At the r2SCAN+U level, O6 Th1 V2 [C2/m, monoclinic] shows a magnetic moment on the vanadium atom of 0.81 μB.
At the r2SCAN+rVV10 level, NaMgSbTe3 [P21/m] shows an energy above hull (E$_{hull}$) of 55 meV/atom, a cohesive energy of the solid of 2.85 eV/atom, a volumetric mass density of 4.66 g/cm³ and a heat of formation with spin-orbit effects included of -0.633 eV/atom.
According to r2SCAN, Ag3 Pt1 [C2/m, monoclinic] has a N_5d(E$_F$) of Pt in states/(eV·Pt atom) of 0.41 and a N_4d(E$_F$) of Ag in states/(eV·Ag atom) of 0.054.
At the r2SCAN shifted to the HSE06 gap level, Ba1 Lu2 O4 [Pnma, orthorhombic] shows a long-wavelength refractive index of 1.97, a high-frequency dielectric constant of 3.90, an optical constant n at 589 nm of 2.01, a static electronic birefringence of 0.023, a refractive-index anisotropy at 589 nm of 0.025 and an Abbe number V$_d$ of 45.